Computed values

compound, symmetry, method, result
MoWN2, P-3m1, PBEsol, unit cell volume (4 atoms) 39.42 Å³
Al6CuNiAg2, Amm2, PBEsol, unit cell volume (20 atoms) 297.4 Å³